DFT results

## Hf3TaN4 (P-6m2)
LDA (VWN) results
N(E) within ~0.2 eV of EF: 0.343 states/eV per atom

## Sn6Ge7Te10S3 (R3)
HSE06 results
computed smallest direct gap: 0.81 eV

## Ca2Mg2Zn15 (R-3m)
r2SCAN results
volume-normalised absorption cross-section of a small spherical particle in water over 400–700 nm: 9.6 μm²/μm³
volume-normalised absorption cross-section of a small spherical particle in water over 700–1350 nm: 3.5 μm²/μm³

## CoPtNiAl3 (P4mm)
vdW-DF3-opt2 results
V/N: 12.6 Å³ per atom

## MgCdTe2 (Cm)
r2SCAN+rVV10 results
first moment of the normalized magnesium partial phonon density of states: 229 cm-1
first moment of the normalized cadmium partial phonon density of states: 94 cm-1
first moment of the normalized tellurium partial phonon density of states: 100 cm-1

## NiPd4Au2 (Cmmm)
r2SCAN results
EFG Vzz (Ni): 3.05 ×10²¹ V/m²
EFG asymmetry parameter η at the Ni site: 0.05
magnitude of CQ(Ni): 12.0 MHz
Ni NQR frequency ν_NQR (highest line): 5.99 MHz

## Ba3DyRu2O9 (P6_3/mmc)
r2SCAN results
mean Ba on-site force constant: 76 N/m
mean Dy on-site force constant: 265 N/m
mean Ru on-site force constant: 562 N/m
mean O on-site force constant: 170 N/m

## Ca2CuSb2 (Cmc2_1)
r2SCAN+rVV10 results
real part of the relative permittivity at 633 nm: 6.3
dielectric loss factor ε″ at 633 nm wavelength: 3.2

## Ca3AlN (Pm-3m)
r2SCAN+D3(BJ) results
formation energy: -0.63 eV/atom

## La3ScSb2 (Immm)
r2SCAN+rVV10 results
Sb 5s PDOS per atom integrated over occupied states: 1.5
Sb 5s-band center vs. EF (occupied states): -9.48 eV
Sb 5p PDOS per atom integrated over occupied states: 3.7
Sb 5p-band center vs. EF (occupied states): -2.78 eV

## Li2TlGaTe4 (I-4), +2% uniaxial strain along [001], other dimensions held
r2SCAN results
lowest optical phonon frequency at Γ (imaginary shown as negative): 41.93 cm-1
average high-frequency dielectric constant: 7.795
zero-frequency electronic refractive index (directional average): 2.792

## monoclinic indium monoselenide (C2/m), F(Se)
DD-RSH-CAM results
charge-state transition level (+1/−1) referenced to the VBM: 1.37 eV
charge-state transition level (+1/−1) under the CBM: 0.31 eV

## PdAuNiSn2 (P3m1), +1% biaxial strain in the (10-10) plane, other dimensions held
r2SCAN results
lowest optical phonon frequency at Γ (imaginary shown as negative): 50.80 cm-1

## La6SnP2Se3 (C2/m)
r2SCAN+rVV10 results
plasma frequency: 3.20 eV
root-mean-square Fermi velocity: 5.78 ×10⁵ m/s
product of resistivity and mean free path: 28.7 ×10⁻¹⁶ Ω m²
lowest free-carrier plasma energy: 3.00 eV
ħω_p (max): 3.31 eV
ρλ product along the best axis: 26.4 ×10⁻¹⁶ Ω m²

## m-hafnium oxide, W(Hf)–O(i) complex
r2SCAN results
binding energy for W(Hf) (q = +2) + O(i) (q = -2) → (W(Hf)–O(i)) (q = 0) (energy cost of separating the pair): 1.21 eV
binding energy for W(Hf) (q = +1) + O(i) (q = -2) → (W(Hf)–O(i)) (q = -1) (energy cost of separating the pair): 0.73 eV

## BaCuO2 (Cmcm), (001) surface, ending in BaCuO2 over BaCuO2, pattern: 1 of 2 that end so, from the bulk band edges
HSE06 results
E_vac − E_CBM: 1.06 eV